Computed values

crystal	symmetry	functional	result
RhLiH3	Pm-3m, no. 221	GGA-PBEsol	unit cell volume 38.85 Å³; number of formula units Z 1
Co2Na4K2O5	P42/mnm, no. 136	r2SCAN+U	unit cell volume (Z = 2) 407.9 Å³; volume per atom 15.69 Å³
PdRb2S6	C2/m, no. 12	r2SCAN+rVV10	unit cell volume (Z = 4) 906.5 Å³; volume per atom 25.18 Å³
NaK3At4	Pm-3m, no. 221	r²SCAN	cell volume 365.8 Å³; number of formula units Z 1
HgCd2MgTe4	P-42m, no. 111	GGA-PBEsol	unit cell volume 272.3 Å³; number of formula units Z 1
Nb6AgHg3	Amm2	r²SCAN	volume of the unit cell (Z = 2) 375.7 Å³
Sn3Au2	P63/mmc, no. 194	r²SCAN	conventional cell volume 243.3 Å³; number of formula units Z 2
L21 GaCo2Ti	-	GAM	volume of the conventional unit cell (Z = 4) 198.9 Å³